Se_Ge or Se_Si at the Ge/Si0.25Ge0.75(001) heterointerface, 0.79×10¹⁴ cm⁻² | r²SCAN (remark: the alloy is an ordered stand-in) | segregation energy (from the interior of Si0.25Ge0.75): 0.00 eV | segregation energy (from the interior of Ge): -0.05 eV
monoclinic Cs2BH4 (space group P2_1/m, no. 11) | r2SCAN+rVV10 | states at the Fermi level: 0.17 per eV per atom
tetragonal Ba2Zn4InGa3 (space group P-4m2, no. 115) | r²SCAN | formation energy: -0.38 eV per atom
Al2O3, cobalt hopping between interstitial positions, corundum, q = +3 | RPA+ on HSE06's orbitals (remark: At the highest saddle the closed shell isn't the lowest electronic state; If the spin changes on the way, to 4 unpaired electrons, the barrier in r2SCAN in the smaller cell could be as low as 4.15 eV; If the spin changes on the way, to 2 unpaired electrons, the barrier in r2SCAN could be as low as 3.87 eV; If the spin changes on the way, to 2 unpaired electrons, the barrier in HSE06 could be as low as 3.60 eV; this method missed its lab check) | migration barrier (along [0 0 1]): 4.57 eV